First-principles data

low-cristobalite AlPO4 by DD-r2SCANH → calculated minimum direct band gap 10.47 eV
Sr2SeH2 (space group I4/mmm) by r2SCAN+D3(BJ) → calculated minimum direct band gap 2.795 eV
MgZn3S3Te (space group P3m1), +4.5% shear deformation between [0001] and [1-100] by MS-B86bl → calculated minimum direct band gap 0.695 eV
PbSnSTe (space group C2/m) by HISS → calculated minimum direct band gap 0.475 eV
SiGe (space group P-6m2), +2.4% shear deformation between [0001] and [11-20] by DD-r2SCANH → calculated minimum direct band gap 1.259 eV
PbFBr (space group P4/nmm) by LDA → calculated minimum direct band gap 2.351 eV
SnO (space group Pmn2_1), biaxially strained by +2% in the (001) plane, cell otherwise fixed by r²SCAN → calculated minimum direct band gap 2.646 eV [lab value: unstrained SnO (P4/nmm): smallest direct gap 2.27 eV]
LuScV2O8 (space group I-4m2) by HSE06 → calculated minimum direct band gap 4.399 eV
C3ClN (space group P2_1/m) by DSH → calculated minimum direct band gap 7.042 eV
Sr2MgBi2 (space group Cmc2_1) by TASK → calculated minimum direct band gap 1.935 eV
Ag2SnSe2Te (space group Cmc2_1), at 0.5 GPa by GAM → calculated minimum direct band gap 0.198 eV
BaBi2O4 (space group R-3m), sheet, 3 layers by HISS → calculated minimum direct band gap 4.166 eV
C2H6Zn (space group P2_1/c) by LDA → calculated minimum direct band gap 4.341 eV
AlB4N5 (space group I-4m2) by vdW-DF-cx → calculated minimum direct band gap 3.675 eV
Li3CuCl4 (space group R3m) by LDA → calculated minimum direct band gap 2.213 eV
FeGaO4 (space group I4_1md), biaxially strained by -1.6% in the (001) plane by HSE12s → calculated minimum direct band gap 0.927 eV, largest atomic spin magnetic moment 3.070 Bohr magnetons
Ga8As7Sb (space group R3), in the unit cell of In8As7Sb by HSE06 (remark: doubtful: the k-points may have missed a band edge, or a crossing of bands) → calculated minimum direct band gap 0.296 eV
Pb4Zn2S3Se3 (space group P3m1) by PBEsol → calculated minimum direct band gap 1.357 eV
Ag3InP2O8 (space group C2/m), biaxially strained by +1.5% in the (001) plane by HSE06 → calculated minimum direct band gap 3.303 eV, hole conductivity effective mass (directional harmonic mean) 2.237 m0, energy difference ΔE with respect to the unstrained lattice 1.720 meV per atom, mean in-plane stress (negative in compression) 1.567 GPa
Al2Se2Te (space group I4_1md), at 2 GPa by PBEsol → calculated minimum direct band gap 2.172 eV
CdMg2Zn2Se5 (space group R3m) by HSE06 → calculated minimum direct band gap 2.252 eV, hole conductivity effective mass (directional harmonic mean) 0.467 m0
Cu2Ga2SO3 (space group Cm) by HSE06 → calculated minimum direct band gap 1.461 eV
K4Li2AlGaP4 (space group I222), biaxially strained by -0.75% in the (001) plane by HSE06 → calculated minimum direct band gap 2.620 eV, energy difference ΔE with respect to the unstrained lattice 0.613 meV per atom, mean in-plane stress (negative in compression) -0.511 GPa
Na2SnBrI3 (space group I4mm) by HSE06 → calculated minimum direct band gap 1.329 eV
In2AlGaSe4 (space group P1), biaxially strained by +1.6% in the (001) plane by sX-LDA → calculated minimum direct band gap 1.069 eV
MgAl2Se4 (space group R-3m) by M05 → calculated minimum direct band gap 3.345 eV
Y2CF2 (space group P-3m1), (11-20) surface, 7.3 Å film by HSE03+SOC → calculated minimum direct band gap 1.712 eV
rhombohedral KNbO3, +4.5% uniaxial deformation along [11-20], cell otherwise fixed by TASK → calculated minimum direct band gap 4.273 eV
PtS2Cl6 (space group P-1), at 2 GPa by DD-PBE0 → calculated minimum direct band gap 3.377 eV
4H-SnS2, +1.8% shear deformation between [0001] and [1-100] by B3LYP → calculated minimum direct band gap 2.997 eV [lab value: unstrained SnS2 (CdI2 type, P-3m1): smallest direct gap 2.88 eV (single crystal, forbidden direct transitions, optical absorption)]
cadmoselite (CdSe), at 4 GPa by HSE06@PBE → calculated minimum direct band gap 1.559 eV [lab value: CdSe (P63mc) at ambient pressure: band gap 1.7 eV (300 K)]
cubic ScPb2TaO6 (space group Fm-3m), at 12 GPa by AM05 → calculated minimum direct band gap 2.557 eV